Calculated properties

crystal & space group & functional & remark & result \\
\hline
Co₂Al₅ & P6₃/mmc, no. 194 & DFT (r2SCAN) & - & total magnetic moment per formula unit 0.00 μB \\
VOSe & P2₁/m, no. 11 & r2SCAN+rVV10 & the magnetic order is undecided & total magnetic moment per formula unit 0.98 μB \\
BaSr₂SnS₄ & Cm, no. 8 & r2SCAN+rVV10 & - & total magnetic moment per formula unit 0.00 μB \\
MgZn₆Ge₄TeO₁₈ & P3, no. 143 & DFT-PBEsol & - & total spin moment per formula unit 0.00 μB \\
GeNb₄Se₈ & R3m, no. 160 & r2SCAN+rVV10 & the magnetic order is undecided & total spin moment per formula unit 0.03 μB \\
Zr2Fe2Sn & Cmmm & PBEsol+SOC & another spin order may be lower & net magnetic moment 1.57 μB per formula unit \\
Mn₄CdO₈ & C2/m, no. 12 & DFT-PBE & another spin order may be lower & magnetic moment 1.88 μB per formula unit \\
B₆O₃N₄ & P31m, no. 157 & DFT (r2SCAN) & - & magnetic moment 0.00 μB/formula unit \\
Fe₂Ir₉Cu & P4/mmm, no. 123 & DFT (r2SCAN) & - & total magnetic moment 0.00 μB per formula unit \\
KBa₂AgO₄ & I4/mmm, no. 139 & r2SCAN+rVV10 & - & magnetic moment 0.00 μB per formula unit \\
Ag₃MoO₃F₃ & R3, no. 146 & DFT (r2SCAN) & - & magnetic moment per formula unit 0.00 μB \\
BaMnCuP₂ & P4₂/mmc, no. 131 & DFT (r2SCAN) & - & M_tot 4.0 μB per formula unit \\
MnNbI6 & C2 & r2SCAN+U+rVV10 & - & total magnetic moment 6.0 μB per formula unit \\
CaPbLu₂O₅ & Cmcm, no. 63 & DFT-PBEsol & - & total spin moment 0.00 μB/formula unit \\
ZrMn₆GaGe₅ & P-6m2, no. 187 & HISS & other calculations of this phase find no net moment & total spin moment per formula unit 21.20 μB \\
BiGaO₃ & Pmc2₁, no. 26 & DFT (r2SCAN) & - & net moment 0.00 μB/formula unit \\
Na₃Ni₃PtO₈ & R-3, no. 148 & r2SCAN+U & the magnetic order is undecided & net magnetic moment 3.0 μB/formula unit \\
Pd₂SnSb & P-6m2, no. 187 & DFT (r2SCAN) & - & magnetic moment 0.00 μB per formula unit \\
K₂PuSe₃ & C2/m, no. 12 & r2SCAN+rVV10 & - & magnetic moment per formula unit 0.00 μB \\
SrSiP₂ & C2/c, no. 15 & DFT (r2SCAN) & - & net magnetic moment 0.00 μB per formula unit \\
Mn₃Al₂Si₄ & C222, no. 21 & DFT (r2SCAN) & - & total magnetization per formula unit 0.00 μ_B \\
RuGa₃ & P4₂/mnm, no. 136 & DFT-PBE & - & magnetic moment 0.00 μB per formula unit \\
LiCo3Fe3Ge4 & R3m & WC & another spin order may be lower & total spin moment 6.02 μB per formula unit \\
Si₃₄B₂C₃₅O & Pmm2, no. 25 & DFT (r2SCAN) & - & total magnetic moment per formula unit 0.00 μB \\
Ra2PbO4 & I4/mmm & hybrid DFT (HSE06) & - & net moment per formula unit 0.00 μB \\
Tl2CdGeTe4 & I-42m & r2SCAN+rVV10 & - & total magnetic moment per formula unit 0.00 μB \\
plumbous oxide & Pbcm, no. 57 & DFT-PBE & - & net magnetic moment 0.00 μB per formula unit \\
RbBrClF & P4mm, no. 99 & DFT (r2SCAN) & - & magnetic moment 0.00 μB/formula unit \\
Ag2Bi2O3 & I4/mmm & r2SCAN+rVV10 & - & net moment 0.00 μB/formula unit \\
V₃CoRu₂ & P4/mmm, no. 123 & DFT (r2SCAN) & - & total magnetic moment 2.5 μB per formula unit \\
Ta₁₄AuS₂ & I4/mmm, no. 139 & DFT (r2SCAN) & - & magnetic moment 0.00 μB/formula unit \\
tetragonal potassium trifluorocuprate(II) & I4/mcm, no. 140 & DFT (r2SCAN) & - & total spin moment per formula unit 0.00 μB \\